crystal & symmetry & method & atomisation energy per atom [eV atom⁻¹] & density ρ [g/cc] & formation energy per atom including spin-orbit coupling [eV atom⁻¹] \\
\hline
KIBr & No. 139 & r²SCAN+rVV10 & 2.57 & 3.48 & -1.281 \\